{"formula": "LaBeN", "sg": "Cmcm", "xc": "optB86b-vdW", "conventional cell volume [Å³]": 194.0, "number of atoms in the cell": 12}
{"formula": "K2TiCl5", "sg": "P4/mmm", "xc": "PBEsol", "conventional cell volume [Å³]": 225.2, "number of atoms in the cell": 8, "volume per atom [Å³]": 28.15}
{"formula": "CsRbLi3I5", "sg": "Cm", "xc": "LDA", "conventional cell volume [Å³]": 677.6, "number of formula units Z": 2, "volume per atom [Å³]": 33.88}
{"formula": "Hf₂N₂Te", "sg": "P6₃/mmc", "xc": "HSE06", "conventional cell volume (Z = 2) [Å³]": 162.5}